Simulation summary

Crystal & Space group & Functional & Remark & Formation energy [eV per atom] \\
\hline
In₃Ga₃PSb₅ & Pmm2 & LDA & doubtful: it includes the strain energy of another functional's geometry & 0.0 \\